DFT results

* beta-UO3 in P21: vdW-DF-cx volume of the unit cell 605.6 Å³, number of atoms in the cell 40
* AgRh2Y6 in Immm: r2SCAN volume of the unit cell (Z = 4) 926.3 Å³
* Ni4Co in I4/m: LDA volume of the unit cell 100.3 Å³, number of formula units Z 2
* HgCdS2 in P3m1: PBEsol volume of the unit cell (4 atoms) 100.2 Å³
* FeTe2O5 in Pna21: r2SCAN+U volume of the unit cell (Z = 4) 481.3 Å³
* InCuPd2 in Fm-3m: r2SCAN volume of the unit cell 244.3 Å³, number of atoms in the cell 16
* vacancy-ordered double perovskite SnCs2Cl6 in Fm-3m: PET-OMAD-S (machine-learned potential) volume of the unit cell (36 atoms) 1108 Å³, volume per atom 30.77 Å³
* La6N2H4As5 in C2/m: r2SCAN+D4 volume of the unit cell 761.3 Å³, number of formula units Z 2
* AlNaSiS4 in I-4: PBEsol volume of the unit cell (Z = 2) 309.3 Å³
* RuCo3Si8 in C2/m: GFN1-xTB (tight binding) volume of the unit cell (24 atoms) 345.1 Å³
* MoWO6 in Pm: rev-vdW-DF2 volume of the unit cell 101.8 Å³, number of formula units Z 1, volume per atom 12.73 Å³
* CdCa3Rb4Cl12 in Im-3m: PET-MAD-S 1.6 (machine-learned potential) volume of the unit cell 1210 Å³, number of formula units Z 2